{"compound": "Y4Pt3Zn", "space_group": "#44", "method": "DFT (r2SCAN)", "field gradient Vzz (Zn) [×10²¹ V/m²]": 3.07, "field gradient's asymmetry (Zn)": 0.94, "quadrupole coupling size (Zn) [MHz]": 9.04, "highest NQR line (Zn) [MHz]": 2.42}
{"compound": "FeCoNi2", "space_group": "#123", "method": "DFT (r2SCAN)", "site moments (Fe) [μB]": 3.04, "site moments (Co) [μB]": 1.86, "site moments (Ni) [μB]": 0.74}